First-principles data

Hf5C2N3 (R-3m) by PBE => conventional cell volume (hexagonal axes, 30 atoms) 361.1 Å³